First-principles data

formula & symmetry & system & theory & remark & result \\
\hline
rhombohedral Ba$_3$Bi$_2$O$_8$ & No. 166 & n-type carriers & r²SCAN + SOC & - & absolute Seebeck coefficient S(T = 600 K) at doping level N = 1e+18 cm⁻³ -465 μV/K; absolute Seebeck coefficient S(T = 600 K) at doping level N = 1e+19 cm⁻³ -271 μV/K; absolute Seebeck coefficient S(T = 600 K) at doping level N = 1e+20 cm⁻³ -108 μV/K \\
monoclinic Sr$_2$Bi$_2$O$_2$Te$_3$ & No. 12 & n-type carriers & r²SCAN + SOC & The undoped crystal's own electrons and holes change the coefficient by 10 μV/K or more up to 10¹⁸ per cm³ at 600 K and up to 10¹⁹ at 900 K, and the second set's often at heavier doping and lower temperature too. Those values, of which some even have their sign reversed, hang on the gap, and on giving electrons and holes the same relaxation time. r2SCAN usually makes a gap too narrow. HSE06 gives these bands a gap of 0.84 eV & absolute Seebeck coefficient S(T = 600 K) at doping level N = 1e+18 cm⁻³ -672 μV/K; absolute Seebeck coefficient S(T = 600 K) at doping level N = 1e+19 cm⁻³ -495 μV/K; absolute Seebeck coefficient S(T = 600 K) at doping level N = 1e+20 cm⁻³ -302 μV/K; absolute Seebeck coefficient S(T = 600 K) at doping level N = 1e+21 cm⁻³ -123 μV/K \\
tetragonal CdBeS$_2$ & No. 115 & p-type transport & r²SCAN + SOC & - & absolute Seebeck coefficient S(T = 600 K) at doping level N = 1e+18 cm⁻³ 649 μV/K; absolute Seebeck coefficient S(T = 600 K) at doping level N = 1e+19 cm⁻³ 451 μV/K; absolute Seebeck coefficient S(T = 600 K) at doping level N = 1e+20 cm⁻³ 259 μV/K; absolute Seebeck coefficient S(T = 600 K) at doping level N = 1e+21 cm⁻³ 104 μV/K \\
tetragonal SrGaAlS$_4$ & No. 125 & p-type transport & r²SCAN + SOC & - & absolute Seebeck coefficient S(T = 600 K) at doping level N = 1e+18 cm⁻³ 720 μV/K; absolute Seebeck coefficient S(T = 600 K) at doping level N = 1e+19 cm⁻³ 521 μV/K; absolute Seebeck coefficient S(T = 600 K) at doping level N = 1e+20 cm⁻³ 323 μV/K; absolute Seebeck coefficient S(T = 600 K) at doping level N = 1e+21 cm⁻³ 132 μV/K \\
hexagonal Er$_2$NiAs$_2$ & No. 194 & n-type carriers & hybrid DFT (HSE06) & - & absolute Seebeck coefficient S(T = 600 K) at doping level N = 1e+18 cm⁻³ -20 μV/K; absolute Seebeck coefficient S(T = 600 K) at doping level N = 1e+19 cm⁻³ -20 μV/K; absolute Seebeck coefficient S(T = 600 K) at doping level N = 1e+20 cm⁻³ -22 μV/K; absolute Seebeck coefficient S(T = 600 K) at doping level N = 1e+21 cm⁻³ -30 μV/K \\
huntite-type YGa3(BO3)4 & R32 & electrons & HSE06 + SOC & - & absolute Seebeck coefficient S(T = 600 K) at doping level N = 1e+18 cm⁻³ -566 μV/K; absolute Seebeck coefficient S(T = 600 K) at doping level N = 1e+19 cm⁻³ -371 μV/K; absolute Seebeck coefficient S(T = 600 K) at doping level N = 1e+20 cm⁻³ -204 μV/K; absolute Seebeck coefficient S(T = 600 K) at doping level N = 1e+21 cm⁻³ -84 μV/K \\
rhombohedral Mg$_4$Se$_3$S & No. 160 & n-type carriers & HSE06 + SOC & - & absolute Seebeck coefficient S(T = 600 K) at doping level N = 1e+18 cm⁻³ -392 μV/K; absolute Seebeck coefficient S(T = 600 K) at doping level N = 1e+19 cm⁻³ -203 μV/K; absolute Seebeck coefficient S(T = 600 K) at doping level N = 1e+20 cm⁻³ -68 μV/K \\
wurtzite InSb & No. 186 & n-type carriers & HSE06 + SOC & - & absolute Seebeck coefficient S(T = 600 K) at doping level N = 1e+18 cm⁻³ -128 μV/K; absolute Seebeck coefficient S(T = 600 K) at doping level N = 1e+19 cm⁻³ -75 μV/K \\
tetragonal Mg$_2$ZnWN$_4$ & No. 121 & p-type transport & HSE06 + SOC & - & absolute Seebeck coefficient S(T = 600 K) at doping level N = 1e+18 cm⁻³ 773 μV/K; absolute Seebeck coefficient S(T = 600 K) at doping level N = 1e+19 cm⁻³ 574 μV/K; absolute Seebeck coefficient S(T = 600 K) at doping level N = 1e+20 cm⁻³ 377 μV/K; absolute Seebeck coefficient S(T = 600 K) at doping level N = 1e+21 cm⁻³ 188 μV/K \\
orthorhombic In$_3$AlF$_6$ & No. 69 & p-type transport & r²SCAN + SOC & The undoped crystal's own electrons and holes change the coefficient by 10 μV/K or more up to 10¹⁸ per cm³ at 900 K, and the second set's often at heavier doping and lower temperature too. Those values hang on the gap, and on giving electrons and holes the same relaxation time. r2SCAN usually makes a gap too narrow. HSE06 gives these bands a gap of 1.75 eV & absolute Seebeck coefficient S(T = 600 K) at doping level N = 1e+18 cm⁻³ 627 μV/K; absolute Seebeck coefficient S(T = 600 K) at doping level N = 1e+19 cm⁻³ 429 μV/K; absolute Seebeck coefficient S(T = 600 K) at doping level N = 1e+20 cm⁻³ 234 μV/K; absolute Seebeck coefficient S(T = 600 K) at doping level N = 1e+21 cm⁻³ 76 μV/K \\
rhombohedral CaSb$_2$Te$_4$ & No. 166 & p-type transport & HSE06 + SOC & - & absolute Seebeck coefficient S(T = 600 K) at doping level N = 1e+18 cm⁻³ 470 μV/K; absolute Seebeck coefficient S(T = 600 K) at doping level N = 1e+19 cm⁻³ 297 μV/K; absolute Seebeck coefficient S(T = 600 K) at doping level N = 1e+20 cm⁻³ 134 μV/K; absolute Seebeck coefficient S(T = 600 K) at doping level N = 1e+21 cm⁻³ 49 μV/K \\
BiB3O6 & Pca21 & holes & HSE06 + SOC & - & absolute Seebeck coefficient S(T = 600 K) at doping level N = 1e+18 cm⁻³ 769 μV/K; absolute Seebeck coefficient S(T = 600 K) at doping level N = 1e+19 cm⁻³ 571 μV/K; absolute Seebeck coefficient S(T = 600 K) at doping level N = 1e+20 cm⁻³ 373 μV/K; absolute Seebeck coefficient S(T = 600 K) at doping level N = 1e+21 cm⁻³ 182 μV/K \\
rhombohedral CaSc$_2$TiO$_6$ & No. 146 & p-type transport & HSE06 + SOC & - & absolute Seebeck coefficient S(T = 600 K) at doping level N = 1e+18 cm⁻³ 819 μV/K; absolute Seebeck coefficient S(T = 600 K) at doping level N = 1e+19 cm⁻³ 620 μV/K; absolute Seebeck coefficient S(T = 600 K) at doping level N = 1e+20 cm⁻³ 422 μV/K; absolute Seebeck coefficient S(T = 600 K) at doping level N = 1e+21 cm⁻³ 228 μV/K \\
orthorhombic MgHg$_2$S$_3$ & No. 36 & n-type carriers & r²SCAN + SOC & - & absolute Seebeck coefficient S(T = 600 K) at doping level N = 1e+18 cm⁻³ -352 μV/K; absolute Seebeck coefficient S(T = 600 K) at doping level N = 1e+19 cm⁻³ -170 μV/K; absolute Seebeck coefficient S(T = 600 K) at doping level N = 1e+20 cm⁻³ -55 μV/K \\
monoclinic Ge$_2$TeSe & No. 6 & p-type transport & r²SCAN + SOC & The undoped crystal's own electrons and holes change the coefficient by 10 μV/K or more up to 10¹⁸ per cm³ at 300 K, up to 10¹⁹ at 600 K and up to 10²⁰ at 900 K, and the second set's often at heavier doping and lower temperature too. Those values hang on the gap, and on giving electrons and holes the same relaxation time. r2SCAN usually makes a gap too narrow. HSE06 gives these bands a gap of 0.11 eV & absolute Seebeck coefficient S(T = 600 K) at doping level N = 1e+18 cm⁻³ 56 μV/K; absolute Seebeck coefficient S(T = 600 K) at doping level N = 1e+19 cm⁻³ 157 μV/K; absolute Seebeck coefficient S(T = 600 K) at doping level N = 1e+20 cm⁻³ 173 μV/K; absolute Seebeck coefficient S(T = 600 K) at doping level N = 1e+21 cm⁻³ 69 μV/K \\
tetragonal Li$_2$O & No. 136 & n-type carriers & r²SCAN + SOC & - & absolute Seebeck coefficient S(T = 600 K) at doping level N = 1e+18 cm⁻³ -580 μV/K; absolute Seebeck coefficient S(T = 600 K) at doping level N = 1e+19 cm⁻³ -383 μV/K; absolute Seebeck coefficient S(T = 600 K) at doping level N = 1e+20 cm⁻³ -195 μV/K; absolute Seebeck coefficient S(T = 600 K) at doping level N = 1e+21 cm⁻³ -60 μV/K \\
Ba2B10O17 & P-1 & holes & r²SCAN + SOC & The holes are so heavy that they may hop rather than move in bands, which the calculation assumes & absolute Seebeck coefficient S(T = 600 K) at doping level N = 1e+18 cm⁻³ 753 μV/K; absolute Seebeck coefficient S(T = 600 K) at doping level N = 1e+19 cm⁻³ 554 μV/K; absolute Seebeck coefficient S(T = 600 K) at doping level N = 1e+20 cm⁻³ 356 μV/K; absolute Seebeck coefficient S(T = 600 K) at doping level N = 1e+21 cm⁻³ 160 μV/K \\
cubic NbRhGe & No. 216 & n-type carriers & r²SCAN + SOC & The undoped crystal's own electrons and holes change the coefficient by 10 μV/K or more up to 10¹⁸ per cm³ at 900 K, and the second set's often at heavier doping and lower temperature too. Those values hang on the gap, and on giving electrons and holes the same relaxation time. HSE06 gives these bands a gap of 1.33 eV & absolute Seebeck coefficient S(T = 600 K) at doping level N = 1e+18 cm⁻³ -522 μV/K; absolute Seebeck coefficient S(T = 600 K) at doping level N = 1e+19 cm⁻³ -326 μV/K; absolute Seebeck coefficient S(T = 600 K) at doping level N = 1e+20 cm⁻³ -150 μV/K; absolute Seebeck coefficient S(T = 600 K) at doping level N = 1e+21 cm⁻³ -49 μV/K \\
cubic Ca$_6$Ge$_2$O & No. 225 & p-type transport & r²SCAN + SOC & The undoped crystal's own electrons and holes change the coefficient by 10 μV/K or more up to 10¹⁹ per cm³ at 600 K and up to 10²⁰ at 900 K, and the second set's often at heavier doping and lower temperature too. Those values, of which some even have their sign reversed, hang on the gap, and on giving electrons and holes the same relaxation time. r2SCAN usually makes a gap too narrow. HSE06 gives these bands a gap of 0.79 eV & absolute Seebeck coefficient S(T = 600 K) at doping level N = 1e+18 cm⁻³ -256 μV/K; absolute Seebeck coefficient S(T = 600 K) at doping level N = 1e+19 cm⁻³ 485 μV/K; absolute Seebeck coefficient S(T = 600 K) at doping level N = 1e+20 cm⁻³ 383 μV/K; absolute Seebeck coefficient S(T = 600 K) at doping level N = 1e+21 cm⁻³ 189 μV/K \\
monoclinic RhSbAs & No. 14 & p-type transport & HSE06 + SOC & - & absolute Seebeck coefficient S(T = 600 K) at doping level N = 1e+18 cm⁻³ 567 μV/K; absolute Seebeck coefficient S(T = 600 K) at doping level N = 1e+19 cm⁻³ 454 μV/K; absolute Seebeck coefficient S(T = 600 K) at doping level N = 1e+20 cm⁻³ 264 μV/K; absolute Seebeck coefficient S(T = 600 K) at doping level N = 1e+21 cm⁻³ 99 μV/K \\
Cs(NH3)NH2 & Pnma & holes & HSE06 + SOC & The holes are so heavy that they may hop rather than move in bands, which the calculation assumes & absolute Seebeck coefficient S(T = 600 K) at doping level N = 1e+18 cm⁻³ 824 μV/K; absolute Seebeck coefficient S(T = 600 K) at doping level N = 1e+19 cm⁻³ 626 μV/K; absolute Seebeck coefficient S(T = 600 K) at doping level N = 1e+20 cm⁻³ 427 μV/K; absolute Seebeck coefficient S(T = 600 K) at doping level N = 1e+21 cm⁻³ 225 μV/K \\
rocksalt DyAs & - & p-type transport & r²SCAN + SOC & The undoped crystal's own electrons and holes change the coefficient by 10 μV/K or more up to 10²⁰ per cm³ at 300 K, up to 10²¹ at 600 K and up to 10²¹ at 900 K, and the second set's often at heavier doping and lower temperature too. Those values, of which some even have their sign reversed, hang on the overlap, and on giving electrons and holes the same relaxation time. r2SCAN can close a real gap. In the DFT code and without spin-orbit coupling, HSE06 gives these bands no gap & absolute Seebeck coefficient S(T = 600 K) at doping level N = 1e+18 cm⁻³ -14 μV/K; absolute Seebeck coefficient S(T = 600 K) at doping level N = 1e+19 cm⁻³ -14 μV/K; absolute Seebeck coefficient S(T = 600 K) at doping level N = 1e+20 cm⁻³ -11 μV/K; absolute Seebeck coefficient S(T = 600 K) at doping level N = 1e+21 cm⁻³ 21 μV/K \\
rhombohedral K$_2$PbCr$_2$O$_8$ & No. 166 & p-type transport & r²SCAN + SOC & The holes are so heavy that they may hop rather than move in bands, which the calculation assumes & absolute Seebeck coefficient S(T = 600 K) at doping level N = 1e+18 cm⁻³ 819 μV/K; absolute Seebeck coefficient S(T = 600 K) at doping level N = 1e+19 cm⁻³ 621 μV/K; absolute Seebeck coefficient S(T = 600 K) at doping level N = 1e+20 cm⁻³ 422 μV/K; absolute Seebeck coefficient S(T = 600 K) at doping level N = 1e+21 cm⁻³ 220 μV/K \\
CaC2-type BaO$_2$ & - & p-type transport & HSE06 + SOC & - & absolute Seebeck coefficient S(T = 600 K) at doping level N = 1e+18 cm⁻³ 840 μV/K; absolute Seebeck coefficient S(T = 600 K) at doping level N = 1e+19 cm⁻³ 642 μV/K; absolute Seebeck coefficient S(T = 600 K) at doping level N = 1e+20 cm⁻³ 445 μV/K; absolute Seebeck coefficient S(T = 600 K) at doping level N = 1e+21 cm⁻³ 257 μV/K \\